CaCu₂F₉ (calcium copper fluoride) (P321); r2SCAN; unit cell volume (Z = 1): 150.1 Å³; volume per atom: 12.51 Å³
Lu₃SeS₂ (P-3m1); r²SCAN+SOC; unit cell volume (Z = 1): 120.8 Å³
Cs₃TmP₂O₈ (P-3m1); r2SCAN; unit cell volume (14 atoms): 243.2 Å³
Hf3TiN (Pm-3m); r2SCAN; conventional cell volume (5 atoms): 87.52 Å³; volume per atom: 17.50 Å³
ZrS₂ (zirconium sulfide) (Pca2₁); PBEsol; unit cell volume: 233.4 Å³; number of formula units Z: 4
LiSiH₆I (P1); r²SCAN+rVV10; cell volume (Z = 1): 148.5 Å³
Os₃WP₆Sb₂ (Cm); r2SCAN; volume of the conventional unit cell (Z = 2): 397.0 Å³
Sc₂Ti₅O₁₃ (scandium titanium oxide) (Cmcm); r2SCAN; cell volume: 949.6 Å³; number of atoms in the cell: 80
La₃OsI₃ (lanthanum osmium iodide) (P2₁/m); r²SCAN+rVV10; cell volume V: 509.9 Å³; number of formula units Z: 2
Sc-Ni-Al compound ScNiAl₂ (Cmcm); r2SCAN; conventional cell volume (16 atoms): 252.2 Å³
HfZrNb2 (Cmm2); PBEsol; volume of the unit cell: 156.5 Å³; number of formula units Z: 2
Ba-Sr-Ca-Mg compound Ba₂SrCa₃Mg₆ (C2/m); HISS+SOC; volume of the unit cell: 872.3 Å³; number of atoms in the cell: 24
Nb-Fe-Ni compound NbFeNi₂ (P4/mmm); LDA; conventional cell volume (4 atoms): 45.79 Å³
rock salt YSb; PBE; unit cell volume: 237.6 Å³; number of formula units Z: 4
Li₄Se₃S (P3m1); LDA; unit cell volume: 138.9 Å³; number of formula units Z: 1
AuLiGe₂Cl₆ (P1); r2SCAN; conventional cell volume: 280.8 Å³; number of formula units Z: 1
Si₃Ge₅ (Amm2); PET-OMat-S (machine-learned potential); unit cell volume: 358.3 Å³; number of formula units Z: 2; volume per atom: 22.39 Å³
Fr₂KCdF₆ (francium potassium cadmium fluoride) (Fm-3m); r2SCAN; conventional cell volume (40 atoms): 823.2 Å³
cubic perovskite MnSrO₃; PBE (remark: not the ground state); unit-cell volume: 56.68 Å³; number of formula units Z: 1
Sm-Fe-Ni compound Sm₂Fe₅Ni₁₂ (R-3m); PBE; unit-cell volume (hexagonal axes, 57 atoms): 739.3 Å³
NaGaSe₂O₆ (Pnma); r2SCAN; cell volume: 519.6 Å³; number of formula units Z: 4
Ag-Ni-In compound Ag₃NiIn₂ (Pm); LDA; unit cell volume (6 atoms): 99.43 Å³
Mn-Co compound MnCo₅ (Amm2); SevenNet-l3i5 (machine-learned potential); volume of the conventional unit cell: 126.5 Å³; number of atoms in the cell: 12; volume per atom: 10.54 Å³
Ta₂V₂C₃ (tantalum vanadium carbide) (C2/m); r2SCAN; unit cell volume (Z = 2): 157.9 Å³
SiGe (P-6m2); GFN1-xTB (tight binding); unit cell volume (8 atoms): 184.1 Å³; volume per atom: 23.02 Å³
LaTiNi2Ge2 (P-3m1); LAK; cell volume (6 atoms): 108.1 Å³
alpha-GeTe (R3m); PET-OMAD-S (machine-learned potential); cell volume V (hexagonal axes, Z = 3): 156.6 Å³
CaSnO2 (Pmmn); r²SCAN+rVV10; cell volume V (8 atoms): 145.0 Å³
CsNO₂ (Amm2); r2SCAN; cell volume: 163.4 Å³; number of atoms in the cell: 8
HfNi₂P₂ (hafnium nickel phosphide) (P-3m1); PBEsol; unit cell volume (Z = 1): 69.29 Å³; volume per atom: 13.86 Å³
Sr-Mg-Ta-Pt compound SrMgTaPt₂ (I-4m2); PBEsol; unit cell volume (Z = 2): 211.4 Å³
BaSrZr2O6 (Pmn21); SevenNet-l3i5 (machine-learned potential); cell volume V: 297.6 Å³; number of formula units Z: 2